{"formula": "Ca(HSeO4)2·H2O", "sg": "P21/c", "xc": "r2SCAN + SOC", "valence-band spin splitting [meV]": 0.00, "coefficient α of the SOC-induced valence-band spin splitting [eV Å]": 0.00, "spin splitting of the conduction band [meV]": 0.00, "CB spin-splitting coefficient α [eV Å]": 0.00}
{"formula": "cubic Fr₂AgGaF₆", "sg": "Fm3̄m", "xc": "r2SCAN + SOC", "valence-band spin splitting [meV]": 0.00, "coefficient α of the SOC-induced valence-band spin splitting [eV Å]": 0.00, "spin splitting of the conduction band [meV]": 0.00, "CB spin-splitting coefficient α [eV Å]": 0.00}
{"formula": "trigonal Y₃TeI₇", "sg": "P3m1", "xc": "r2SCAN + SOC", "valence-band spin splitting [meV]": 24, "coefficient α of the SOC-induced valence-band spin splitting [eV Å]": 0.31, "spin splitting of the conduction band [meV]": 0.00}
{"formula": "Sr5As3H", "sg": "P63/mcm", "xc": "r2SCAN + SOC", "valence-band spin splitting [meV]": 0.00, "coefficient α of the SOC-induced valence-band spin splitting [eV Å]": 0.00, "spin splitting of the conduction band [meV]": 0.00, "CB spin-splitting coefficient α [eV Å]": 0.00}
{"formula": "AgZnRhF6", "sg": "P-31c", "xc": "r2SCAN + SOC", "valence-band spin splitting [meV]": 0.00, "coefficient α of the SOC-induced valence-band spin splitting [eV Å]": 0.00, "spin splitting of the conduction band [meV]": 0.00, "CB spin-splitting coefficient α [eV Å]": 0.00}